{"compound": "GaCrV2O6", "space_group": "R3", "method": "r2SCAN+U", "energy of formation [eV/atom]": -2.37}